r2SCAN+rVV10 gives Na2Ni2NpTe4 in C2/m a states at the Fermi level per eV per atom of its element (Ni 3d) of 1.12, a states at the Fermi level per eV per atom of its element (Np 6d) of 0.22, a states at the Fermi level per eV per atom of its element (Np 5f) of 0.37, a states at the Fermi level per eV per atom of its element (Te 5s) of 0.007 and a states at the Fermi level per eV per atom of its element (Te 5p) of 0.25.
HSE06 predicts that the (110) surface of Cu2InGaS4 in I-4 (ending in S over CuGa, from the bulk band edges) has a surface ionization energy of 5.98 eV.
r2SCAN+rVV10 gives Cu4OI2 in I-42m a theoretical band gap of 0.24 eV.
r²SCAN predicts that Zn2Be5Cu2Ni5 in P4mm has a formation energy of -0.35 eV/atom.
r²SCAN predicts that GaMn3Ti4 in P4/mmm has a Curie temperature of 612 K, a mean field temperature of 1030 K and a Curie Weiss temperature of 1020 K.
r2SCAN+U gives Sn2Fe10NiBa2O22 in P-3m1 a field gradient Vzz (Ba) of -0.165 ×10²¹ V/m², a field gradient's asymmetry (Ba) of 0.00, a quadrupole coupling size (Ba) of 0.940 MHz, a highest NQR line (Ba) of 0.470 MHz, a field gradient Vzz (Ni) of 0.79 ×10²¹ V/m² and a field gradient's asymmetry (Ni) of 0.00.
r²SCAN predicts that BaRa3O4 in Cmmm (on the lattice of Ra3SrO4) has a lowest optical phonon at the zone centre (negative if imaginary) of 41.33 cm⁻¹, a mean electronic relative permittivity of 3.957 and a long-wavelength refractive index (mean over directions) of 1.989.
r2SCAN+U predicts that MgHfV2O6 in P1 has an elastic constant (C24) of 5.7 GPa, an elastic constant (C25) of 4.1 GPa, an elastic constant (C26) of -5.8 GPa, an elastic constant (C34) of 3.8 GPa, an elastic constant (C35) of 2.8 GPa and an elastic constant (C36) of 0.0 GPa.
derived from AMSET without the carriers' screening of phonons (r2SCAN's bands fitted to HSE06's, with spin-orbit coupling), and from the phonons' Boltzmann equation (r2SCAN) gives ZnMg5Sb4 in P3m1 (temperature: 300) a peak figure of merit with electrons at 300 K for the calculated lattice of 0.38.
r²SCAN predicts that Sc4Ba3O9 in R-3 (+3% biaxial strain in the (11-20) plane) (remark: without LO-TO splitting) has a highest zone-center phonon of 683 cm-1.
r²SCAN gives the GaN(000-1)–Gd3Si5 interface an interface energy of 0.43 J/m².
r2SCAN+D3(BJ) gives NbAgNa2O4 in I-42m a formation energy of -2.01 eV/atom.
r²SCAN gives ZrSc3O6 in P21/m (at 300 K) (remark: metallic, and in good metals electrons carry most of the heat; the lattice part leaves out scattering by electrons, so may be too high) a lattice thermal conductivity of 9.2 W/(m K), an isotopically pure lattice thermal conductivity of 9.2 W/(m K), a lattice thermal conductivity in 100 nm grains of 6.7 W/(m K), a lattice thermal diffusivity of 3.2 mm²/s, an isochoric heat capacity of 2.88 MJ/(m³ K) and a heat capacity weighted anharmonic linewidth percent of frequency of 1.2.
r²SCAN predicts that FeSi64 in P-43m has a shear modulus of 67.2 GPa, a Young's modulus of 164 GPa, a Poisson ratio of 0.22, a density of 2.38 g/cm³, a hydrostatic bulk modulus of 97.5 GPa and a universal anisotropy index of 0.21.
HSE06 + spin-orbit coupling predicts that holes in AgSeF5 in Cc (remark: The holes are so heavy that they may hop rather than move in bands, which the calculation assumes) has a Seebeck coefficient at 600 K (doping 1e+18 per cm³) of 827 μV/K, a Seebeck coefficient at 600 K (doping 1e+19 per cm³) of 628 μV/K, a Seebeck coefficient at 600 K (doping 1e+20 per cm³) of 430 μV/K and a Seebeck coefficient at 600 K (doping 1e+21 per cm³) of 229 μV/K.
r2SCAN+rVV10 with HSE06 band edges predicts that Tm on Cd's site in CdZnSe2 in P3m1 (in the growth that favours it most) has a formation energy with Fermi level in mid gap of 0.64 eV.
r2SCAN+rVV10 predicts that Sn3ScAg2Te6 in C2/m has a states at Fermi level with spin-orbit coupling of 0.25 per eV per atom.
r²SCAN gives PbAgRb2F6 in Fm-3m an electrons per atom (filled shells, Pb 6p) of 0.7, a band centre from the Fermi level (filled shells, Pb 6p) of -5.22 eV, an electrons per atom (filled shells, F 2p) of 5.7 and a band centre from the Fermi level (filled shells, F 2p) of -4.18 eV.
r2SCAN+rVV10 gives V8O in P-1 a theoretical band gap of 0.00 eV.
r2SCAN+rVV10 shifted to the HSE06 gap predicts that Al2TeSCl2 in Cm has an onset of direct absorption at 1 per μm of 3.22 eV, a theoretical onset above band gap of 0.06 eV, an onset of direct absorption at 10 per μm of 4.81 eV, a direct absorption at 589 nm of 0.00 per μm and an efficiency of an ideal solar cell 0.5 μm thick by direct absorption of 2.6 %.
r2SCAN with HSE06 band edges predicts that a nitrogen-on-selenium substitution (N_Se) in Cu2SrGeSe4 in Ama2 (site 4b at 0.25 0.05 0.25) (remark: further charges may be stable) has a transition level above valence band (0/-1) of 0.34 eV and a transition level below conduction band (0/-1) of 1.36 eV.
r2SCAN-L gives CoCuO4 in Cmmm (on the lattice of IrCuO4) a theoretical band gap of 0.00 eV.
HSE06 predicts that Si8C3F22 in C2 has a theoretical band gap of 7.76 eV.
HSE06 predicts that Co2AgF12 in P-1 has a theoretical band gap of 1.84 eV.